Formula  Symmetry  System  Functional  Remark  Result
monazite-type yttrium phosphate (010) surface  -  terminated by half a layer of O, with O beneath  DFT-r2SCAN  -  filled surface-state position with respect to the VB maximum 0.23 eV; scalar surface stress ½ Tr f (positive if tensile) 2.3 N/m
rhombohedral Ta6Ni7  R-3m, #166  -  DFT-r2SCAN  -  unit-cell parameter a 4.828 Å; unit-cell edge length c 26.28 Å; ρ 14.05 g/cc; mean nearest-neighbor separation 2.526 Å; shortest interatomic distance 2.406 Å
cubic iridium(111) on top of trigonal aluminum phosphate (10-10)  -  -  r2SCAN+rVV10  this method failed a lab check: work of separation  ideal work of separation 0.76 J/m^2
hexagonal MgZr6Sb2  P-62m, #189  -  DFT-r2SCAN  -  electric field gradient Vzz at Mg -0.44 ×10²¹ V/m²; asymmetry parameter η of the Mg EFG tensor 0.00; Mg quadrupolar coupling constant CQ (absolute value) 2.14 MHz; highest pure quadrupole resonance frequency of magnesium 0.642 MHz; electric field gradient Vzz at Sb 5.11 ×10²¹ V/m²; asymmetry parameter η of the Sb EFG tensor 0.00
orthorhombic hafnium oxide  Pca21, #29  Li interstitial defect (Li_i), at the allowed chemical potentials that minimize its formation energy  r2SCAN with HSE06 band edges  further charges may be stable  formation energy ΔEf with the Fermi level at the center of the bandgap 0.26 eV
rhombohedral Ag3CrF6  R-3c, #167  -  r2SCAN+U  -  Curie point Tc 1.1 K; molecular-field ordering temperature 1.4 K; ΘCW 1.4 K; bandwidth of the spin-wave dispersion 0.42 meV; spin-wave stiffness 1.3 meV Å²; exchange stiffness constant 0.01 pJ/m
trigonal MgTi2N3  P-3m1, #164  double counting: following, bands: r2scan, kelvin: 600, wavelength: 633  r2SCAN+DMFT at 600 K with no U on the anions  -  PM-phase bandgap Eg in the DMFT calculation of optical spectra 0.0 eV; DMFT reflectance at 633 nm 20 %; DMFT-calculated linear absorption coefficient for 633 nm light 16.4 per μm; ratio of DMFT to DFT optical spectral weight up to 0.5 eV 92 %; DMFT solar absorptance of a flat metal surface 61 %; light transmittance τv (10 nm film, DMFT) 60 %
orthorhombic InCuSb2  Cmmm, #65  -  DFT-PBEsol  -  formation energy from the elements 0.08 eV/atom